Simulation summary

Q: What does r²SCAN give for Fe2Ga2N5Si in C2, monoclinic?
A: The net magnetic moment per f.u. is 0.00 μB.

Q: What does r²SCAN+rVV10 give for AsGeW in C2/m, monoclinic?
A: The net magnetic moment per f.u. is 0.00 μB.